Simulation summary

formula & symmetry & system & functional & remark & result \\
\hline
Ta$_{2}$Si/6H-SiC(000-1) stack & - & - & r2SCAN with HSE06 band edges & this method failed its lab check & Schottky barrier Φ$_{n}$ 1.07 eV; Schottky barrier Φ$_{p}$ 1.84 eV \\
Cd$_{2}$Hg$_{2}$ZnSe$_{5}$ & I-4m2 & -2% uniaxial strain along [001] & DFT (PBEsol) & - & E$_{strain}$ 0.937 meV atom⁻¹; σ$_{uniaxial}$ (tensile > 0) -0.514 GPa \\
Fr$_{2}$NaTlF$_{6}$ & Fm-3m & - & r2SCAN+D4+SOC & - & V/N 18.7 Å³ per atom \\
Tl$_{3}$At$_{2}$Br & Immm & - & r2SCAN+rVV10 & - & electron m* (∥ a) 0.28 m_e; electron m* (∥ c) 0.28 m_e; electron mass parallel to the b-axis 0.33 m_e \\
Hf$_{3}$Ni$_{2}$Pd$_{2}$As$_{4}$ & Pm & - & r2SCAN meta-GGA & - & closest Ni–As contact distance 2.34 Å; closest Pd–As contact distance 2.51 Å; closest Hf–As contact distance 2.64 Å \\
chromium tritelluride & P2$_{1}$/c & - & r2SCAN+rVV10 & - & exfoliation energy per unit area 19.9 meV/Å²; per-atom exfoliation energy 83 meV atom⁻¹; monolayer ionization potential 5.46 eV \\
HoFeO3 & Pnma & - & PBEsol+U & on the crystal relaxed again in that, with a U of 3.5 eV on Fe & static k value 26.7 \\
SrV$_{2}$F$_{12}$ & P-4m2 & - & r2SCAN+rVV10 & - & average atomic basin volume of strontium from Bader analysis 16.1 Å3; average atomic basin volume of vanadium from Bader analysis 5.7 Å3; average atomic basin volume of fluorine from Bader analysis 14.8 Å3 \\
Ca2P2S6 & P21/c & at 300 K & r2SCAN meta-GGA & - & upper cut-off frequency enclosing 50% of the integrated spectral thermal conductivity κ(ω) 46 1/cm; upper cut-off frequency enclosing 90% of the integrated spectral thermal conductivity κ(ω) 129 1/cm \\
C$_{22}$H$_{12}$S$_{4}$ & P-1 & - & r2SCAN+rVV10 & - & energy above hull (E$_{hull}$) 175 meV atom⁻¹; energy of cohesion 5.45 eV atom⁻¹; mass density 1.65 g/cm3 \\
Au2Ga2Sb & P63/mmc & - & r2SCAN meta-GGA & metallic, and in good metals electrons carry most of the heat & K/μ 4.76; longitudinal sound velocity 3.29 km/s; speed of sound (transverse waves) 1.33 km/s; average sound velocity 1.51 km/s; T$_{Debye}$ 163 K; lower limit of lattice thermal conductivity 0.44 W/mK \\
Fe4Pd2Pt3 & C2/m & - & r2SCAN meta-GGA & - & net spin moment 1.62 μB per atom \\
Sc$_{3}$Fe$_{8}$Al & R3m & - & r2SCAN meta-GGA & - & resistivity × MFP, worst axis 44.4 ×10⁻¹⁶ Ω m² \\
hafnium silicate & - & vacancy-mediated S diffusion on the O sublattice, zircon-type, 2+ charge state & CCSD(T) embedded in RPA+ & this method missed its lab check & three-dimensional diffusion barrier 2.51 eV \\
(11-1)-oriented BaSrLuBiO$_{6}$ surface & Pc & - & r2SCAN meta-GGA & - & surface energy per unit area 1.10 J/m^2 \\
Cd3ZnTe4 & Pmm2 & - & PET-MAD-S 1.6 (machine-learned potential) & - & V/N 33.4 Å³ per atom \\
Mg3[BPO4(OH)3]2·6H2O & P-1 & - & HSE06 hybrid DFT & - & theoretical bandgap energy 7.20 eV \\
RbSe2IO8 & C2/m & - & r2SCAN shifted to the HSE06 gap & - & zero-frequency electronic refractive index 1.88; ion-clamped dielectric constant 3.55; n(589 nm) 1.94; optical birefringence (λ → ∞) 0.298; refractive-index anisotropy at 589 nm 0.339; Abbe number V$_{d}$ 21 \\
SrHfO$_{3}$(010)/Pd(100) interface & - & - & r2SCAN+rVV10 & an idealized interface; this method failed its lab check & inverse areal capacitance of the interface with ions free to relax -0.1 m²/F; relaxed-ion EOT penalty 0.0 Å \\
HfV$_{3}$O$_{8}$ & C2/m & - & AM05 & - & net spin moment 0.25 μB per atom \\
ZnAu$_{2}$SiTe$_{4}$ & I-42m & - & r2SCAN+rVV10 & - & small-sphere absorption in water over the 400–700 nm range 7.8 μm²/μm³; small-sphere absorption in water over the 700–1350 nm range 3.4 μm²/μm³ \\
Ti$_{3}$NbCN$_{3}$ & Pmm2 & on the lattice of Ti3VCN3 & HSE06 hybrid DFT & - & theoretical bandgap energy 0.00 eV \\
BaSr$_{4}$O$_{5}$ & C2/m & - & mBEEF & doubtful: it includes the strain energy of another functional's geometry & enthalpy of formation -2.94 eV atom⁻¹ \\
stannite silver zinc tin sulfide & - & point defect Al$_{Zn}$ & HSE06 hybrid DFT & - & (+/0) charge transition level above the VBM 1.32 eV; (+/0) charge transition level below the CBM 0.02 eV \\